Calculated properties

compound; symmetry; theory; spread of the superconducting gap over the Fermi surface in r2SCAN, with any correction for spin-orbit coupling [%]; London penetration depth without defects in r2SCAN, with any correction for spin-orbit coupling [nm]; coherence length without defects in r2SCAN, with any correction for spin-orbit coupling [nm]; product of λ and the phonons' mean square energy in r2SCAN, with any correction for spin-orbit coupling [meV²]; logarithmic mean energy of the phonons that couple in r2SCAN, with any correction for spin-orbit coupling [meV]
Nb₄MoGaAl₂; No. 69; r2SCAN; 27; 103; 45; 250; 15.9